Simulation summary

Hf2SnPtSe8 [P2/m] by vdW-DF => DOS near E_F (about ±0.4 eV) 0.342 states/eV per atom